Simulation summary

TbNiGa2 (space group Cmcm) was studied in r2SCAN, where its ⟨V_Bader⟩(Tb) equals 17.1 Å3, its ⟨V_Bader⟩(Ni) equals 15.7 Å3 and its ⟨V_Bader⟩(Ga) equals 17.9 Å3.
Within r2SCAN, WFe22B6 (space group F-43m) is found to have a ⟨V_Bader⟩(W) of 15.4 Å3, a ⟨V_Bader⟩(Fe) of 10.7 Å3 and a ⟨V_Bader⟩(B) of 8.7 Å3.
NiAlAtO6 (space group P4_2nm) was studied in r²SCAN+U, where its ⟨V_Bader⟩(Ni) equals 8.3 Å3, its ⟨V_Bader⟩(Al) equals 3.3 Å3, its ⟨V_Bader⟩(At) equals 11.5 Å3 and its ⟨V_Bader⟩(O) equals 12.3 Å3.
Within r2SCAN, SrBi2O6 (space group P63/mcm) is found to have a ⟨V_Bader⟩(Sr) of 18.9 Å3, a ⟨V_Bader⟩(Bi) of 12.8 Å3 and a ⟨V_Bader⟩(O) of 16.9 Å3.
Within r2SCAN, La2Pd3Si5 (space group Ibam) is found to have a ⟨V_Bader⟩(La) of 20.6 Å3, a ⟨V_Bader⟩(Pd) of 19.7 Å3 and a ⟨V_Bader⟩(Si) of 16.2 Å3.
Within r²SCAN+U, CuBe2F6 (space group C2/c) is found to have a ⟨V_Bader⟩(Cu) of 9.0 Å3, a ⟨V_Bader⟩(Be) of 1.3 Å3 and a ⟨V_Bader⟩(F) of 14.2 Å3.
Within r2SCAN, Mg8Pt2Ag (space group C2/m) is found to have a ⟨V_Bader⟩(Mg) of 8.7 Å3, a ⟨V_Bader⟩(Pt) of 51.8 Å3 and a ⟨V_Bader⟩(Ag) of 50.2 Å3.
Within r²SCAN+U, NiSbBO5 (space group C2/c) is found to have a ⟨V_Bader⟩(Ni) of 10.2 Å3, a ⟨V_Bader⟩(Sb) of 8.6 Å3, a ⟨V_Bader⟩(B) of 1.2 Å3 and a ⟨V_Bader⟩(O) of 12.0 Å3.
Within r2SCAN, Mg2NiRhP2 (space group Ibam) is found to have a ⟨V_Bader⟩(Mg) of 5.8 Å3, a ⟨V_Bader⟩(Ni) of 11.9 Å3, a ⟨V_Bader⟩(Rh) of 17.4 Å3 and a ⟨V_Bader⟩(P) of 23.9 Å3.
LiPbAcTe3 (space group P21/m) was studied in r²SCAN+rVV10, where its ⟨V_Bader⟩(Li) equals 3.9 Å3, its ⟨V_Bader⟩(Pb) equals 27.3 Å3, its ⟨V_Bader⟩(Ac) equals 27.9 Å3 and its ⟨V_Bader⟩(Te) equals 47.5 Å3.
Within r²SCAN+rVV10, CaY2Se4 (space group Pnma) is found to have a ⟨V_Bader⟩(Ca) of 14.2 Å3, a ⟨V_Bader⟩(Y) of 15.1 Å3 and a ⟨V_Bader⟩(Se) of 35.4 Å3.
Within r2SCAN, WFeP8 (space group P-31c) is found to have a ⟨V_Bader⟩(W) of 14.5 Å3, a ⟨V_Bader⟩(Fe) of 9.8 Å3 and a ⟨V_Bader⟩(P) of 14.9 Å3.